First-principles data

* ScNiAl$_{2}$ (Pnma, #62): GGA-PBE net magnetisation per formula unit 0.00 μB
* NbOCl$_{2}$F (Cmc2$_{1}$, #36): r2SCAN+rVV10 net moment 0.00 μB/formula unit
* BeSiS$_{3}$ (I$\bar{4}$2d, #122): r²SCAN magnetic moment per formula unit 0.00 μB
* Ni$_{3}$PO$_{4}$F$_{3}$ (R3, #146): PBE+U net moment 0.00 μB/formula unit
* inverse perovskite Ba$_{3}$PbO (Pm$\bar{3}$m, #221): GGA-PBE magnetic moment per formula unit 0.00 μB
* FeTeO$_{3}$ (Pnma, #62): r2SCAN+U magnetic moment 0.00 μB/formula unit
* Sr$_{3}$SiO$_{5}$ (P4/ncc, #130): r²SCAN magnetic moment 0.00 μB/formula unit
* Li$_{5}$Sn (F$\bar{4}$3m, #216): r²SCAN total magnetic moment 1.00 μB/formula unit
* Dy2CuO4 (I4/mmm): r²SCAN (remark: 4f moments left out) magnetic moment 0.00 μB/formula unit
* SbSiTe3 (R-3): r2SCAN+D3 net moment 0.00 μB/formula unit
* Li4CuGa3 (R3m): r²SCAN magnetic moment 0.00 μB per formula unit
* GaSi$_{2}$ (P$\bar{3}$m1, #164): r²SCAN net magnetic moment 0.00 μB per formula unit
* CaOs2O6 (P-31m): r²SCAN net magnetisation per formula unit 0.00 μB
* FeAu12In3 (P4/mmm): r²SCAN (remark: another spin order may be lower) net magnetic moment 3.32 μB per formula unit
* Gd$_{2}$O$_{2}$Te (I4/mmm, #139): r²SCAN total magnetic moment 0.00 μB per formula unit
* Yb$_{2}$RhCu$_{3}$ (R$\bar{3}$m, #166): r²SCAN net magnetic moment 0.00 μB/formula unit